First-principles data

According to BEEF-vdW, orthorhombic SbO2 in No. 33 has a unit-cell volume of 330.5 Å³ and a number of atoms in the cell of 24.
According to r2SCAN+rVV10, orthorhombic AgTe3I in No. 53 has a unit-cell volume of 682.2 Å³ and a number of formula units Z of 4.
According to SCAN, hexagonal PdZrGe in No. 187 has a unit-cell volume (Z = 1) of 50.96 Å³.
At the r2SCAN+rVV10 level, triclinic SbNOF6 in No. 2 shows a unit-cell volume (Z = 2) of 240.3 Å³.